Calculations on amorphous Ni$_{0.5}$Y$_{0.5}$ with r2SCAN (remark: a learned potential made the glass; this method failed its lab check) yield a total thermal conductivity κ at 300 K of 4.38 W/m-K, an electronic thermal conductivity at 300 K of 3.88 W/m-K and a κ$_{ph}$ at 300 K of 0.51 W/m-K.